| Formula | Space group | Case | Method | Cutoff frequency for 50% of the phonon heat transport [cm-1] | Cutoff frequency for 90% of the phonon heat transport [cm-1] |
|---|---|---|---|---|---|
| copper tungsten oxide (CuWO4) | P-1, No. 2 | absolute temperature 300 K | r²SCAN | 45 | 177 |
| ThPtSn intermetallic | F-43m, No. 216 | absolute temperature 300 K | r²SCAN | 50 | 129 |
| HfRuIrAl intermetallic | F-43m, No. 216 | absolute temperature 600 K | r²SCAN | 78 | 155 |
| cadmium beryllium oxide (CdBeO2) | I-42d, No. 122 | absolute temperature 600 K | r²SCAN | 56 | 428 |
| Ag2PbO2 | C2/c | at 300 K | r²SCAN | 36 | 271 |
| Sr6CdSn(BO3)6 | R-3, No. 148 | absolute temperature 300 K | r²SCAN | 48 | 122 |
| SnGe2O4 | P42/mbc | at 300 K | r²SCAN | 43 | 121 |
| sodium strontium rhodium hydride (NaSrRhH6) | F-43m, No. 216 | absolute temperature 300 K | r²SCAN | 59 | 108 |
| Ba2CuF6 | Cmce | at 300 K | r²SCAN | 51 | 256 |
| magnesium cobalt vanadium oxide (Mg14CoVO16) | Pmmm, No. 47 | absolute temperature 600 K | r²SCAN+U | 99 | 326 |
| high-temperature monoclinic BiPO4 | - | absolute temperature 600 K | r²SCAN | 53 | 509 |
| lanthanum magnesium nickel oxide (La2MgNiO6) | R-3, No. 148 | absolute temperature 600 K | r²SCAN+U | 103 | 422 |